First-principles data

Q: What does r2SCAN give for MgZrAl in P-62m?
A: The bulk modulus is 86 GPa.

Task: estimate the r²SCAN+rVV10 result for C₄H₆S₄ in P2₁/c, monoclinic.
Answer: bulk modulus 13 GPa

Task: estimate the r²SCAN+rVV10 result for SrAg₂GeS₄ in I222, orthorhombic.
Answer: bulk modulus 53 GPa

Q: What does r²SCAN+rVV10 give for CaPO3F·2H2O in P-1?
A: The bulk modulus is 46 GPa.

Q: What does PBEsol give for SnGe2S6 in Fdd2?
A: The bulk modulus is 9 GPa.

Q: What does r2SCAN give for the silver sulfide AgS₂ in Cc, monoclinic?
A: The bulk modulus is 33 GPa.

Q: What does r²SCAN+U give for Cr2F5 in C2/c?
A: The bulk modulus is 48 GPa.

Task: estimate the r2SCAN result for BaAg₂GeS₄ in I222, orthorhombic.
Answer: bulk modulus 42 GPa

Task: estimate the r²SCAN+rVV10 result for Fr2PbBr2Cl2 in I4/mmm.
Answer: bulk modulus 19 GPa

Q: What does r2SCAN give for the scandium palladium arsenide ScPd₇As₂ in I4/mmm, tetragonal?
A: The bulk modulus is 154 GPa.

Q: What does MACE-MPA-0 (machine-learned potential) give for Nb₄Rh₄SbAs₃ in P4̄3m, cubic?
A: The bulk modulus is 166 GPa.

Task: estimate the HSE06+D3 result for BaAt₂ in P3̄m1, trigonal.
Answer: bulk modulus 8 GPa

Task: estimate the r2SCAN result for intermetallic Y₂ReAl₃ in R3̄m, rhombohedral.
Answer: bulk modulus 112 GPa

Q: What does PBEsol give for Mo2SnP in Pmn21?
A: The bulk modulus is 178 GPa.

Task: estimate the r2SCAN result for the nickel iron gallium nitride Ni₂FeGaN in P4/mmm, tetragonal.
Answer: bulk modulus 199 GPa

Q: What does HSE06 give for IrCu3 in Pm-3m?
A: The bulk modulus is 189 GPa.

Task: estimate the r²SCAN+rVV10 result for LiB₂N₂H₁₁ in P2₁/c, monoclinic.
Answer: bulk modulus 15 GPa

Q: What does r2SCAN give for Nb7Mo5 in Cmmm?
A: The bulk modulus is 213 GPa.

Task: estimate the r2SCAN result for intermetallic Co₂Ni₂Rh in C2/m, monoclinic.
Answer: bulk modulus 226 GPa

Task: estimate the PBEsol result for the yttrium iron silicide YFeSi₂ in Cmcm, orthorhombic.
Answer: bulk modulus 131 GPa

Task: estimate the r²SCAN+rVV10 result for ordered Mg₀.₂Hg₀.₈Se in I4̄m2, tetragonal.
Answer: bulk modulus 50 GPa

Task: estimate the r2SCAN result for intermetallic TaVIrPt in Pmmm, orthorhombic.
Answer: bulk modulus 260 GPa

Task: estimate the r2SCAN result for Zr₅Ge₃O in P6₃/mcm, hexagonal.
Answer: bulk modulus 152 GPa

Q: What does r2SCAN give for intermetallic Cu₇Ag in Cmmm, orthorhombic?
A: The bulk modulus is 153 GPa.